With r2SCAN meta-GGA, we obtain for TiAl4 (space group I4/m) (non-spin-polarized) a heat of formation of -0.23 eV per atom.

Calculations on LaPtSbO6 (space group P312) with r²SCAN+D3(BJ)-ATM yield an average ε∞ of 4.527, a static refractive index n(0) averaged over directions of 2.128 and a double refraction (ne − no) of -0.212.

With r²SCAN+rVV10, we obtain for amorphous Si70Al22Zr8 oxynitride with 44% N (remark: a learned potential made the glass) a high-frequency relative permittivity (ε∞) of 3.38 and a static dielectric constant of 8.46.

With r2SCAN meta-GGA, we obtain for Zr3ZnAl3 (space group C2/m) a Zn–Al nearest-neighbor distance of 2.52 angstrom, a nearest-neighbour spacing d(Al–Al) of 2.59 angstrom, a Zr–Zn nearest-neighbor distance of 2.84 angstrom and a Zr–Al nearest-neighbor distance of 2.85 angstrom.

With r2SCAN meta-GGA, we obtain for Y4Ir2Cu (space group R-3m) a volume of 22.6 A^3/atom.

Calculations on Cs2RbAcCl6 (space group C2/m) with r²SCAN+rVV10 yield a volume of 38.9 A^3/atom.

With r2SCAN meta-GGA, we obtain for Li4IrO4 (space group I4/m) (remark: not the ground state; doubtful: two programs disagree under PBEsol) a net spin moment of 0.33 Bohr magnetons per atom.

Calculations on HfZrTiNi2Pd2As4 (space group Pm) with r2SCAN meta-GGA yield a heat of formation of -0.83 eV per atom.

Calculations on NiV4S8 (space group C2/m) with r2SCAN meta-GGA yield a heat of formation of -1.03 eV per atom.

Calculations on Co2SiGe (space group Cm) with DFT (PBEsol) yield a volume of 12.1 A^3/atom.

Calculations on CaTiO3(010) on a BaO2(001) substrate with r²SCAN+rVV10 yield an ideal work of separation (W_sep) of 1.54 J m⁻², a minimum distance across the interface d_min of 2.04 angstrom and a dipole potential step across the interface of 1.25 eV.

With r2SCAN meta-GGA, we obtain for Sr2ZnWO6 (space group Fm-3m) (remark: doubtful) an orientationally averaged effective hole mass (harmonic average) of 0.701 mₑ.

With r2SCAN meta-GGA, we obtain for LaZn2Al (space group Amm2) an unscreened Drude plasma frequency ħω_p of 2.39 eV, a smallest principal value of unscreened ħω_p of 2.26 eV, a lowest volume plasmon energy Ep of 12.82 eV, a plasmonic FOM (−Re ε/Im ε) at 633 nm of 0.04, an αs (opaque sample) of 38 % and a visible transmittance T_vis at a film thickness of 10 nm of 15 %.

With r²SCAN + SOC, we obtain for electrons as charge carriers in indium beta-alumina (InAl11O17) a S (900 K, doping 1e+18 cm⁻³) of -734 μV/K, a S (900 K, doping 1e+19 cm⁻³) of -535 μV/K, a S (900 K, doping 1e+20 cm⁻³) of -336 μV/K and a S (900 K, doping 1e+21 cm⁻³) of -134 μV/K.

Calculations on the point defect N_O in Zr3O3N2 (space group Cmcm) (Wyck. 4c, x/a = 0, y/b = 0.75, z/c = 0.25) with HSE06 hybrid DFT (remark: further charges may be stable) yield a transition level ε(0/−) measured from the VBM of 0.37 eV and a transition level ε(0/−) measured down from the CBM of 3.71 eV.

Calculations on Pt2Se3Te (space group P3m1) (+1% uniaxial deformation along [1-100]) with rVV10 yield a minimum optical phonon frequency ω_min at the Γ point (imaginary modes negative) of 33.35 1/cm.

With r²SCAN + SOC, we obtain for Ta2PdSe6 (space group C2/m) (remark: The undoped crystal's own electrons and holes change the coefficient by 10 μV/K or more up to 10²⁰ per cm³ at 300 K, up to 10²⁰ at 600 K and up to 10²¹ at 900 K, and the second set's often at heavier doping and lower temperature too. Those values, of which some even have their sign reversed, hang on the overlap, and on giving electrons and holes the same relaxation time. r2SCAN can close a real gap) a 300 K undoped thermopower along the axis of third-highest σ of 36 μV/K and a 600 K undoped thermopower along the axis of third-highest σ of 20 μV/K.

Calculations on C16H15 (space group P-1) with r²SCAN+rVV10 yield a 44 component of the elastic stiffness tensor in Voigt notation of 5.3 GPa, a 55 component of the elastic stiffness tensor in Voigt notation of 5.7 GPa, a 66 component of the elastic stiffness tensor in Voigt notation of 6.1 GPa, a 14 component of the elastic stiffness tensor in Voigt notation of -1.1 GPa, a 15 component of the elastic stiffness tensor in Voigt notation of -1.3 GPa and a 16 component of the elastic stiffness tensor in Voigt notation of -0.6 GPa.

Calculations on hole transport in barium diselenide (space group C2/c) with r²SCAN + SOC (remark: The undoped crystal's own electrons and holes change the coefficient by 10 μV/K or more up to 10¹⁹ per cm³ at 900 K, and the second set's often at heavier doping and lower temperature too. Those values, of which some even have their sign reversed, hang on the gap, and on giving electrons and holes the same relaxation time. r2SCAN usually makes a gap too narrow. HSE06 gives these bands a gap of 1.58 eV) yield a S (300 K, doping 1e+18 cm⁻³) of 651 μV/K, a S (300 K, doping 1e+19 cm⁻³) of 453 μV/K, a S (300 K, doping 1e+20 cm⁻³) of 258 μV/K and a S (300 K, doping 1e+21 cm⁻³) of 82 μV/K.

Calculations on electrons as charge carriers in BaAu2SnS4 (space group I222) with r²SCAN + SOC (remark: The undoped crystal's own electrons and holes change the coefficient by 10 μV/K or more up to 10¹⁸ per cm³ at 900 K, and the second set's often at heavier doping and lower temperature too. Those values hang on the gap, and on giving electrons and holes the same relaxation time. r2SCAN usually makes a gap too narrow. HSE06 gives these bands a gap of 1.46 eV) yield a maximum PF/τ at room temperature of 4.1 ×10¹⁰ W/(m K² s), a maximum PF/τ at 600 K of 7.8 ×10¹⁰ W/(m K² s) and a maximum PF/τ at 900 K of 12 ×10¹⁰ W/(m K² s).

Calculations on the (02-21) surface of GeSi3 (space group R-3m) with r2SCAN meta-GGA yield a γ_surf of 1.54 J m⁻².

With r²SCAN + SOC, we obtain for Cr4GeSe8 (space group R-3m) a magnetic anisotropy constant K of -1.48 MJ/m³, an anisotropy energy E_ani of -0.66 meV per magnetic atom and a magnetic polarization J (spin only) of 0.42 T.

Calculations on the WPt2 (100) surface (space group Cmcm) with r2SCAN meta-GGA yield a γ_surf of 2.62 J m⁻².

Calculations on Co2AsP (space group P21/m) with r2SCAN meta-GGA yield a 44 component of the elastic stiffness tensor in Voigt notation of 86.6 GPa, a 55 component of the elastic stiffness tensor in Voigt notation of 123 GPa, a 66 component of the elastic stiffness tensor in Voigt notation of 114 GPa, a 15 component of the elastic stiffness tensor in Voigt notation of -10.1 GPa, a 25 component of the elastic stiffness tensor in Voigt notation of -3.0 GPa and a 35 component of the elastic stiffness tensor in Voigt notation of 18.0 GPa.